At the MEAM (force field) level, Co2Pd (space group P-3m1, #164) shows a cell volume V (3 atoms) of 37.37 Å³ and a volume per atom of 12.46 Å³.
According to HSE06, F8NiY2 (space group C2/m, #12) has a cell volume V of 289.1 Å³ and a number of formula units Z of 2.
According to r2SCANh, CsCl-type LaMg has a cell volume V of 63.20 Å³ and a number of formula units Z of 1.
According to SevenNet-0 (machine-learned potential), pyrite-type platinum dibismuthide has a cell volume V (Z = 4) of 319.3 Å³ and a volume per atom of 26.61 Å³.
According to WC, HfPd2Si4Zr (space group Pm, #6) has a cell volume V of 128.5 Å³ and a number of formula units Z of 1.
According to GGA-PBEsol, CdHg2SeTe2 (space group P3m1, #156) has a cell volume V of 195.5 Å³ and a number of formula units Z of 1.
According to GGA-PBEsol, HfNb3S8 (space group Cmmm, #65) has a cell volume V of 487.7 Å³ and a number of atoms in the cell of 24.
At the MACE-MPA-0 (machine-learned potential) level, indium phosphate (space group P3121, #152) shows a cell volume V of 278.2 Å³, a number of formula units Z of 3 and a volume per atom of 15.45 Å³.
According to r2SCAN+U+rVV10, Cl6Li2MnRb (space group P1, #1) has a cell volume V of 235.9 Å³ and a number of atoms in the cell of 10.
According to MACE-MPA-0 (machine-learned potential), ZrRh2Ga (space group Fm-3m) has a cell volume V (16 atoms) of 252.1 Å³ and a volume per atom of 15.76 Å³.
At the r2SCAN+rVV10 level, HgP3Si12Zn3 (space group P-31m, #162) shows a cell volume V (38 atoms) of 820.8 Å³ and a volume per atom of 21.60 Å³.
At the GGA-PBEsol level, Cs2WO2F4 (space group C2/m) shows a cell volume V of 340.4 Å³ and a number of atoms in the cell of 18.
According to r2SCAN+rVV10, Sn6Te4S5 (space group P1) has a cell volume V (15 atoms) of 410.1 Å³.
According to r2SCAN+U, FeO6Ti2 (space group Fddd, #70) has a cell volume V (72 atoms) of 817.2 Å³.
At the r2SCAN+rVV10 level, GeTe8Ti4 (space group R3m, #160) shows a cell volume V (hexagonal axes, 39 atoms) of 1073 Å³.
According to SevenNet-l3i5 (machine-learned potential), BaGe2NiRu (space group I-4m2, #119) (remark: doubtful: it relaxed to a cell whose proportions differ from the given one's by over 8%) has a cell volume V of 209.7 Å³, a number of atoms in the cell of 10 and a volume per atom of 20.97 Å³.
According to GGA-PBE, C3Cr7Sm2 (space group Cmmm, #65) has a cell volume V of 607.7 Å³ and a number of formula units Z of 4.
According to PET-OMAD-S (machine-learned potential), AgC4GaN2P2 (space group Cmm2, #35) has a cell volume V of 544.5 Å³ and a number of atoms in the cell of 20.
At the r2SCAN+rVV10 level, Ba3N2Sb2Sr3 (space group P63/mmc, #194) shows a cell volume V of 599.8 Å³ and a number of formula units Z of 2.
According to rigid-ion Morse (force field), CaMgO2 (space group R-3m, #166) has a cell volume V (hexagonal axes) of 138.5 Å³ and a number of formula units Z of 3.
At the HSE06 level, GaIn2La3 (space group P-3m1, #164) shows a cell volume V (Z = 1) of 177.6 Å³.
According to GGA-PBE, Ar2F6NaSb (space group Fm-3m, #225) has a cell volume V (Z = 4) of 751.2 Å³.
At the r²SCAN level, Fe2MnSi (space group P4/mmm, #123) shows a cell volume V of 46.56 Å³, a number of atoms in the cell of 4 and a volume per atom of 11.64 Å³.
At the TM level, InSc4Te4Y3 (space group I4mm, #107) shows a cell volume V of 598.3 Å³, a number of formula units Z of 2 and a volume per atom of 24.93 Å³.
At the GGA-PBE level, In2N3Y (space group P-3m1, #164) shows a cell volume V (6 atoms) of 81.60 Å³.
At the GGA-PBEsol level, O10Sb2TaV (space group Amm2, #38) shows a cell volume V (28 atoms) of 445.3 Å³ and a volume per atom of 15.90 Å³.
At the r²SCAN level, Sc4SbBi3 (space group P2/c) shows a cell volume V (16 atoms) of 427.3 Å³.
At the HSE06 level, SnZr3 (space group P63/mmc, #194) shows a cell volume V (8 atoms) of 177.4 Å³.
According to SG4, Au2BaCu3 (space group P6/mmm, #191) has a cell volume V of 110.8 Å³, a number of atoms in the cell of 6 and a volume per atom of 18.46 Å³.
At the PET-OMat-S (machine-learned potential) level, As2La8SSeTe4 (space group C2/m, #12) shows a cell volume V of 995.6 Å³, a number of formula units Z of 2 and a volume per atom of 31.11 Å³.
According to r²SCAN, AuFeMn2N (space group P4/mmm, #123) has a cell volume V (5 atoms) of 62.45 Å³.
According to r2SCAN+rVV10, B4CsS18Sc12Zr8 (space group Pmm2, #25) has a cell volume V of 806.7 Å³ and a number of formula units Z of 1.